DFT results

r2SCAN+U run on Fe1 Li4 O6 Sn1 (C2, No. 5) finished: calculated direct band gap = 0.66 eV, calculated band gap with SOC = 0.44 eV
HSE06 hybrid DFT run on Ag3 P2 S8 Y1 (C2/c, No. 15) finished: calculated direct band gap = 3.06 eV, calculated band gap with SOC = 2.99 eV